DFT results

Formula	Space group	Theory	Result
Mg3Hf2ZrO9	Cmmm	SevenNet-l3i5 (machine-learned potential)	unit-cell volume 418.1 Å³; number of formula units Z 2
cubic Mo₃Mg	Pm3̄n	MS-B86bl	unit-cell volume 126.5 Å³; number of formula units Z 2
Hf2CuAl	P3m1	r2SCAN	unit-cell volume 73.24 Å³; number of formula units Z 1
tetragonal Al₅AsSb₄	I4̄	LDA	unit-cell volume 549.2 Å³; number of formula units Z 2
trigonal ordered Zn₀.₇₅Cd₀.₂₅As₂	P3̄m1	LDA	unit-cell volume 224.4 Å³; number of atoms in the cell 12
Ni3PdH	Pm-3m	PBEsol	unit-cell volume (Z = 1) 47.80 Å³; volume per atom 9.560 Å³
CdHg3Zn2O6	P3m1	BLYP	unit-cell volume (12 atoms) 201.3 Å³
HfTaNb4N6	Pm	PET-OMAD-S (machine-learned potential)	unit-cell volume 127.1 Å³; number of formula units Z 1; volume per atom 10.59 Å³
ilmenite-type zinc metatitanate	-	r2SCAN	unit-cell volume (hexagonal axes, Z = 6) 309.0 Å³
monoclinic bismuth niobate	P2/c	PBEsol	unit-cell volume (12 atoms) 156.6 Å³
Sr3Pt2Zn9	Immm	r2SCAN	unit-cell volume (28 atoms) 549.1 Å³
tetragonal TaPt₂Ni	I4̄m2	r2SCAN	unit-cell volume (Z = 2) 116.2 Å³